| formula | space group | system | functional | remark | result |
|---|---|---|---|---|---|
| triclinic Na₈Al₆HSi₆O₂₆Br | P1 | (011) surface | r2SCAN | may be polar | surface energy 1.2 J/m² |
| CoAuS2 | P63/mmc | at 300 K | r2SCAN | - | lattice thermal conductivity (a) 37 W/(m K); lattice thermal conductivity (b) 37 W/(m K); lattice thermal conductivity (c) 33 W/(m K) |
| tetragonal TiAu₄ | I4/m | under biaxial strain of -2% in the (001) plane | HSE06 | - | volume 17 Å³ per atom |
| hexagonal Hf₃Pt₂NiAl₃ | P-62m | +1.6% [0001] uniaxial strain | r2SCAN | - | density of states within about 0.2 eV of the Fermi level 0.324 states/eV per atom; energy relative to the unstrained cell 1.236 meV/atom |
| cubic NaSrRhH₆ | F-43m | calculated at 300 K | r2SCAN | - | lattice thermal conductivity 4.0 W/(m K); isotopically pure lattice thermal conductivity 4.0 W/(m K); lattice thermal conductivity in 100 nm grains 2.8 W/(m K); lattice thermal diffusivity 2.2 mm²/s; isochoric heat capacity 1.81 MJ/(m³ K) |
| I41/amd Sn(100) on Pnma YScO3(001) | - | - | r2SCAN+rVV10 | - | shortest distance across 2.20 Å; interface dipole 0.78 eV |
| orthorhombic BiInO₃(010)/cubic BAs(110) heterointerface | - | - | r2SCAN+rVV10 with HSE06 band edges | - | valence offset (film less substrate) -2.73 eV; conduction offset (film less substrate) -0.649 eV |
| Ag2O3 | Fdd2 | interstitial Ag, in equilibrium with the phases into which the crystal would decompose | r2SCAN with HSE06 band edges | - | formation energy with Fermi level in mid gap 0.40 eV |
| orthorhombic Zr₂Hf₂CoIrSi₄ | C222 | - | PBEsol | - | lowest optical phonon at the zone centre (negative if imaginary) 33.73 cm⁻¹ |
| rhombohedral Mg₂HgO₃ | R-3m | - | r2SCAN+rVV10 | - | volume 12 Å³ per atom |
| ScIrPtSn | F-43m | - | r2SCAN | - | interband ε2 (0.5 eV) 77; interband ε2 (0.75 eV) 41; interband ε2 (1 eV) 35; interband ε2 (1.25 eV) 17; interband ε2 (1.5 eV) 11; interband ε2 (2 eV) 11 |
| zinc-blende ZnS | - | silver-vacancy pair (Ag(Zn)–v(Zn)) | r2SCAN | Ag_Zn–v_Zn can rearrange into a lower defect | binding energy (positive if they attract) (Ag_Zn(-1) + v_Zn(0) → Ag_Zn–v_Zn(-1)) 0.48 eV; binding energy (positive if they attract) (Ag_Zn(-1) + v_Zn(-1) → Ag_Zn–v_Zn(-2)) 0.03 eV; binding energy (positive if they attract) (Ag_Zn(-1) + v_Zn(-2) → Ag_Zn–v_Zn(-3)) -0.89 eV |
| schafarzikite-type ZnSb₂O₄ | - | neutral missing antimony atom, μ_Sb at the Sb-rich limit | r2SCAN | - | defect formation energy 4.9 eV |
| rhombohedral La₆RhO₁₂ | R-3 | calculated at 600 K | r2SCAN | - | frequency below which heat is carried in 100 nm grains (50%) 55 cm-1; frequency below which heat is carried in 100 nm grains (90%) 154 cm-1 |
| AuIn2 | Fm-3m | - | r2SCAN | - | lowest optical phonon at the zone centre (negative if imaginary) 114.4 cm⁻¹ |
| tetragonal CsAg₅Te₃ | P4₂/mnm | hydrogen interstitial defect | HSE06 | - | transition level above valence band (+1/0) 0.51 eV; transition level below conduction band (+1/0) 0.01 eV |
| orthorhombic Lu₃Ir₂Ge₃ | Cmcm | - | r2SCAN | - | resistivity times mean free path along worst axis 35.0 ×10⁻¹⁶ Ω m² |
| Ga2Al2Sb2O9 | Pbam | - | r2SCAN | - | mean phonon frequency (Ga) 257 cm-1; mean phonon frequency (Al) 421 cm-1; mean phonon frequency (Sb) 168 cm-1; mean phonon frequency (O) 475 cm-1 |
| hexagonal La₃MgAlS₇ | P6₃ | missing magnesium atom | HSE06 | - | transition level above valence band (0/-2) 0.76 eV; transition level below conduction band (0/-2) 2.61 eV |
| Ta2Fe4ZnSi | P4/mmm | - | r2SCAN+rVV10, quasi-harmonic to first order | - | mean linear thermal expansion at 300 K by r2SCAN 6.4 10⁻⁶/K; mean linear thermal expansion from 300 to 1000 K by r2SCAN 6.9 10⁻⁶/K; mean Grüneisen parameter at 300 K by r2SCAN 1.62; thermal pressure coefficient at 300 K by r2SCAN 4.90 MPa/K |
| triclinic C₁₂H₂₃Al₂NO | P-1 | - | HSE06 | - | computed band gap 5.0 eV |
| delta-YH₂ | Fm-3m | - | r2SCAN | - | resistivity at 300 K 16 μΩ cm |
| triclinic C₁₄H₂₀O₆ | P-1 | - | r2SCAN+rVV10 | - | nearest neighbours (H–O) 1.00 Å; nearest neighbours (C–H) 1.09 Å; nearest neighbours (C–O) 1.24 Å; nearest neighbours (C–C) 1.36 Å |
| tetragonal VMn₂Ga₅ | I4/mmm | - | r2SCAN | - | permittivity at 633 nm (ε1) 5.7; permittivity at 633 nm (ε2) 30 |
| ZnGeF6 | P-31c | - | r2SCAN | - | energy above hull 10 meV/atom; cohesive energy 3.97 eV/atom; density 4.56 g/cm³ |
| tetragonal MgHgSe₂ | P-4m2 | missing magnesium atom, at the chemical potential limit most favorable to the defect | r2SCAN+rVV10 with HSE06 band edges | further charges may be stable | formation energy with Fermi level in mid gap 1.69 eV |
| CaEuBi | I4/mmm | - | r2SCAN+rVV10 | - | nearest neighbours (Eu–Bi) 3.33 Å; nearest neighbours (Ca–Bi) 3.35 Å |
| cubic K₃PoF | Pm-3m | - | r2SCAN+rVV10 shifted to the HSE06 gap | - | direct absorption at 589 nm 0.00 per μm; efficiency of an ideal solar cell 0.5 μm thick by direct absorption 7.5 % |
| monoclinic K₂InBiO | P2₁/m | - | r2SCAN+rVV10 | - | field gradient Vzz (In) -14.5 ×10²¹ V/m²; field gradient's asymmetry (In) 0.48; quadrupole coupling size (In) 270 MHz; highest NQR line (In) 44.2 MHz; field gradient Vzz (Bi) -27.8 ×10²¹ V/m²; field gradient's asymmetry (Bi) 0.07 |
| SrTiTeO6 | P-31c | - | r2SCAN | - | vibrational free energy (50 K) 70 meV/atom; vibrational free energy (100 K) 69 meV/atom; vibrational free energy (200 K) 60 meV/atom; vibrational free energy (298 K) 43 meV/atom; vibrational free energy (600 K) -41 meV/atom; vibrational free energy (1000 K) -208 meV/atom |
| tetragonal Pd₅PbSi | P4/mmm | - | HSE06 | - | computed band gap with spin-orbit coupling 0.00 eV |
| cubic GaP | - | gallium self-interstitial | HSE06 | further charges may be stable | zero phonon line (electron capture at charge +2) 1.56 eV; relaxation energy (electron capture at charge +2) 0.11 eV; mean phonon energy (electron capture at charge +2) 34 meV; lower bound on the Huang Rhys factor (electron capture at charge +2) 3.2; classical barrier to nonradiative capture (electron capture at charge +2) 4.93 eV; emission peak if radiative (electron capture at charge +2) 1.45 eV |